First-principles data

## orthorhombic RbCuSb$_2$Se$_4$·H$_2$O (space group Pnma)
r2SCAN meta-GGA results
E$_f$: -0.67 eV/atom

## tetragonal HfTa$_4$Fe$_5$ (space group P4/mmm)
r2SCAN meta-GGA results
ħω_p (intraband, unscreened): 4.56 eV
smallest eigenvalue of the unscreened plasma frequency tensor: 4.30 eV
position of the lowest plasmon resonance: 20.67 eV
percentage of solar radiation absorbed by an opaque slab: 44 %
luminous transmittance T$_{lum}$ for a 10 nm thin film: 18 %
spectral width of the hyperbolic regime: 0.00 eV

## AgAuIn4 (space group P4/mmm)
r2SCAN meta-GGA results
calculated fundamental gap including spin–orbit effects: 0.00 eV

## LaGdZr2O7 (space group Imma)
r2SCAN shifted to the HSE06 gap results
refractive index n (λ → ∞): 2.04
ε$_{inf}$: 4.15
refractive index at 589 nm: 2.08
zero-frequency electronic birefringence Δn(0): 0.001
optical birefringence at 589 nm: 0.001
Abbe no.: 39